Computed values

| Formula | System | experiment | Functional | E_vac − E_VBM at the G0W0 level [eV] | EA (G0W0, most stable surface) [eV] |
|---|---|---|---|---|---|
| fluorite ZrO2 | (111)-oriented surface | ZrO2 (phase not stated): surface electron affinity = 2.07 eV | band alignment in G0W0 (on r2SCAN's bands) | 8.12 | 2.83 |